[HSE06] Al6IrO12 (space group No. 148), temperature: 300 (remark: without scattering by spins): κL along the highest-κL direction (BTE, HSE06, 300 K) = 10.06 W/(m K), orientation-averaged phonon thermal conductivity at 300 K excluding phonon-isotope scattering (BTE with the HSE06 hybrid functional) = 9.35 W/(m K), κ_lat (a axis, 300 K, HSE06 BTE) = 8.98 W/(m K), lattice thermal conductivity along the b axis at 300 K from the Boltzmann transport equation with HSE06 = 8.98 W/(m K), κL,c (300 K, BTE, HSE06) = 10.06 W/(m K)
[HSE06] BeSiO3 (space group No. 9), temperature: 300, grain: 20: κL along the highest-κL direction (BTE, HSE06, 300 K) = 32.75 W/(m K), orientation-averaged phonon thermal conductivity at 300 K excluding phonon-isotope scattering (BTE with the HSE06 hybrid functional) = 25.78 W/(m K), Γ_4ph/Γ_total of heat-carrying modes (300 K, BTE, HSE06) = 7.6 %, cutoff MFP giving half of the total lattice thermal conductivity at 300 K by the BTE with the HSE06 hybrid functional = 69.9 nm, κ_lat (a axis, 300 K, HSE06 BTE) = 27.23 W/(m K), lattice thermal conductivity along the b axis at 300 K from the Boltzmann transport equation with HSE06 = 20.99 W/(m K)
[HSE06] Lu3BiMo2O12 (space group No. 13), temperature: 300: κL along the highest-κL direction (BTE, HSE06, 300 K) = 2.65 W/(m K), orientation-averaged phonon thermal conductivity at 300 K excluding phonon-isotope scattering (BTE with the HSE06 hybrid functional) = 2.50 W/(m K), Γ_4ph/Γ_total of heat-carrying modes (300 K, BTE, HSE06) = 5.8 %, cutoff MFP giving half of the total lattice thermal conductivity at 300 K by the BTE with the HSE06 hybrid functional = 26.7 nm, κ_lat (a axis, 300 K, HSE06 BTE) = 2.56 W/(m K), lattice thermal conductivity along the b axis at 300 K from the Boltzmann transport equation with HSE06 = 2.65 W/(m K)
[HSE06+D3] MoP2S2 (space group No. 156), temperature: 300: κL along the highest-κL direction (BTE, HSE06, 300 K) = 68.53 W/(m K), orientation-averaged phonon thermal conductivity at 300 K excluding phonon-isotope scattering (BTE with the HSE06 hybrid functional) = 49.81 W/(m K), Γ_4ph/Γ_total of heat-carrying modes (300 K, BTE, HSE06) = 8.5 %, cutoff MFP giving half of the total lattice thermal conductivity at 300 K by the BTE with the HSE06 hybrid functional = 72.3 nm, κ_lat (a axis, 300 K, HSE06 BTE) = 68.53 W/(m K), lattice thermal conductivity along the b axis at 300 K from the Boltzmann transport equation with HSE06 = 68.53 W/(m K)
[HSE06] cristobalite-type boron arsenate, temperature: 300: κL along the highest-κL direction (BTE, HSE06, 300 K) = 46.16 W/(m K), orientation-averaged phonon thermal conductivity at 300 K excluding phonon-isotope scattering (BTE with the HSE06 hybrid functional) = 42.56 W/(m K), Γ_4ph/Γ_total of heat-carrying modes (300 K, BTE, HSE06) = 12.7 %, cutoff MFP giving half of the total lattice thermal conductivity at 300 K by the BTE with the HSE06 hybrid functional = 82.2 nm, κ_lat (a axis, 300 K, HSE06 BTE) = 46.16 W/(m K), lattice thermal conductivity along the b axis at 300 K from the Boltzmann transport equation with HSE06 = 46.16 W/(m K)
[HSE06] Sr2Pb3O8 (space group No. 186): κL along the highest-κL direction (BTE, HSE06, 300 K) = 3.20 W/(m K)